* CaZnGa₂Al (I4̄m2), +1.5% (001) biaxial strain: r2SCAN+SOC density of electronic states g(E) within roughly 0.2 eV on either side of the Fermi level 0.207 states/eV per atom, total energy per atom referenced to zero strain 3.688 meV/atom, half-trace of the in-plane stress tensor (compression negative) 2.035 GPa
* SnGe6Si (I-4), +3% biaxial strain in the (001) plane: DFT (r2SCAN) frequency of the lowest Γ-point optical mode (negative values denote imaginary frequencies) 79.62 1/cm